{"compound": "Sr2LaRuO6", "space_group": "P-1", "method": "SevenNet-l3i5+D3(BJ) (machine-learned potential)", "remark": "not the ground state", "lowest optical phonon at the zone centre (negative if imaginary) [cm⁻¹]": 75.69}
{"compound": "CaAuAlSi₂", "space_group": "No. 119", "method": "DFT-HSE06", "lowest optical phonon at the zone centre (negative if imaginary) [cm⁻¹]": -134.2}
{"compound": "MgPbTi₂O₆", "space_group": "No. 25", "method": "DFT-PBEsol", "lowest optical phonon at the zone centre (negative if imaginary) [cm⁻¹]": 73.15, "mean electronic relative permittivity": 5.352, "long-wavelength refractive index (mean over directions)": 2.313}
{"compound": "In₂PdNi", "space_group": "No. 123", "system": "applied [001]–[100] shear of +4.5%", "method": "PET-OMat-S (machine-learned potential)", "lowest optical phonon at the zone centre (negative if imaginary) [cm⁻¹]": 49.23}